Ca2TiSiO6 [Fm-3m]; r2SCAN; r2SCAN gap without SOC: 2.88 eV
LiInP2Se6 [C2]; r2SCAN; r2SCAN gap without SOC: 1.58 eV
Cu6TaVSe8 [P-4m2]; r2SCAN; r2SCAN gap without SOC: 1.10 eV
epsilon-Bi<sub>2</sub>O<sub>3</sub>; r2SCAN; r2SCAN gap without SOC: 2.70 eV [observed: Bi2O3 (α, monoclinic, P21/c): band gap = 2.85 eV]
C<sub>17</sub>H<sub>15</sub>NO<sub>3</sub> [P-1, no. 2]; r2SCAN; r2SCAN gap without SOC: 2.46 eV
CuNbF6 [Fm-3m]; r2SCAN; r2SCAN gap without SOC: 0.70 eV
Cl<sub>6</sub>MgPt [C2/m, no. 12]; r2SCAN; r2SCAN gap without SOC: 1.44 eV
Ge<sub>2</sub>O<sub>8</sub>ThZr [I-4m2, no. 119]; r2SCAN; r2SCAN gap without SOC: 4.49 eV
PRbS<sub>4</sub>Sr [P2<sub>1</sub>/m, no. 11]; r2SCAN; r2SCAN gap without SOC: 2.97 eV
CaK<sub>4</sub>O<sub>9</sub>Si<sub>3</sub> [Ama2, no. 40]; r2SCAN; r2SCAN gap without SOC: 4.93 eV
Br<sub>6</sub>H<sub>8</sub>N<sub>2</sub>Se [Fm-3m, no. 225]; r2SCAN; r2SCAN gap without SOC: 1.76 eV
C9H7FeO4 [P-1]; r2SCAN; r2SCAN gap without SOC: 2.14 eV
O<sub>4</sub>Se<sub>3</sub>Y<sub>4</sub> [Amm2, no. 38]; r2SCAN; r2SCAN gap without SOC: 1.52 eV
Cl<sub>5</sub>GeKSr [C2/c, no. 15]; r2SCAN; r2SCAN gap without SOC: 4.24 eV
Ca<sub>2</sub>Se<sub>4</sub>Si [P2<sub>1</sub>/m, no. 11]; r2SCAN; r2SCAN gap without SOC: 2.29 eV
Ca<sub>2</sub>In<sub>6</sub>O<sub>12</sub>Ra [P-6, no. 174]; r2SCAN; r2SCAN gap without SOC: 2.67 eV
C12H13N3O4 [Cc]; r2SCAN; r2SCAN gap without SOC: 3.16 eV
Cl<sub>9</sub>PbRb<sub>3</sub>Sn<sub>2</sub> [P-3m1, no. 164]; r2SCAN; r2SCAN gap without SOC: 1.35 eV
Cl<sub>7</sub>TiTl<sub>3</sub> [Cm, no. 8]; r2SCAN; r2SCAN gap without SOC: 1.73 eV